Ru5Ni2Si2Ge2 [P3m1] was studied in LDA, where its mean density of states in a window of roughly ±0.4 eV centred on EF equals 0.806 states/eV per atom.
Within r²SCAN, HfZrN2 [C2/m] (+0.5% isotropic strain within the (001) plane) is found to have a mean density of states in a window of roughly ±0.4 eV centred on EF of 0.305 states/eV per atom, an E_strained − E_unstrained of 0.824 meV per atom and an average in-plane stress (tensile positive) of 2.507 GPa.
CaYPt2 [C2] was studied in HSE, where its mean density of states in a window of roughly ±0.4 eV centred on EF equals 0.363 states/eV per atom.
Nb4Se3S5 [Cm] (58% unlike-species pairs, Cm ordering) was studied in OFR2, where its mean density of states in a window of roughly ±0.4 eV centred on EF equals 0.541 states/eV per atom.
Within TASK, VNiSi [Pnma] (applied [001]–[100] shear of +1.5%) is found to have a mean density of states in a window of roughly ±0.4 eV centred on EF of 0.699 states/eV per atom.
Within GGA-PBEsol, a Cd atom occupying an Ag lattice site in AgF (silver monofluoride) [P6_3/mmc] (1/18 substitution) is found to have a mean density of states in a window of roughly ±0.4 eV centred on EF of 0.046 states/eV per atom.
Neutral antisite In on the Mg sublattice in SrMg2In9 [P4/mmm] (24-atom supercell) was studied in r2SCAN+D3(BJ)-ATM+SOC, where its mean density of states in a window of roughly ±0.4 eV centred on EF equals 0.407 states/eV per atom.
Within HSE, a Cd atom occupying a W lattice site in hP12-tungsten diboride [P6_3/mmc] (1/16 substitution) is found to have a mean density of states in a window of roughly ±0.4 eV centred on EF of 0.215 states/eV per atom.
Within HISS, CoNiPt2 [P-1] is found to have a mean density of states in a window of roughly ±0.4 eV centred on EF of 0.293 states/eV per atom, a DOS spin polarization near EF of -24.56 % and a maximum atom-resolved spin moment of 2.410 Bohr magnetons.
A Sn atom occupying a Si lattice site (site 1 of 2) in Nb3WSi2C6 [P3m1] (1/6 substitution) was studied in optB88-vdW, where its mean density of states in a window of roughly ±0.4 eV centred on EF equals 0.441 states/eV per atom.
Within revTPSS, Ti3HfC3 [Cmcm] is found to have a mean density of states in a window of roughly ±0.4 eV centred on EF of 0.393 states/eV per atom.
Within LDA, Mo2Si [I4/mcm] is found to have a mean density of states in a window of roughly ±0.4 eV centred on EF of 0.731 states/eV per atom.
Within GGA-PBEsol, Ti2NbMoN2 [P4mm] is found to have a mean density of states in a window of roughly ±0.4 eV centred on EF of 0.550 states/eV per atom and a maximum zone-centre vibrational frequency of the computational cell of 676.0 cm^-1.
La2Rh4NiPtB2 [I4/mmm] was studied in LDA, where its mean density of states in a window of roughly ±0.4 eV centred on EF equals 0.229 states/eV per atom.
L12 CrPd3 was studied in MS0, where its mean density of states in a window of roughly ±0.4 eV centred on EF equals 1.037 states/eV per atom and its maximum atom-resolved spin moment equals 3.351 Bohr magnetons.
Within mBEEF, Nb substituting for W (next to 6 Te) in W2V2S5Te3 [P3m1] (1 in 6) is found to have a mean density of states in a window of roughly ±0.4 eV centred on EF of 0.329 states/eV per atom, a DOS spin polarization near EF of 9.66 %, a total spin magnetic moment of the cell of 6.019 Bohr magnetons and a maximum atom-resolved spin moment of 1.286 Bohr magnetons.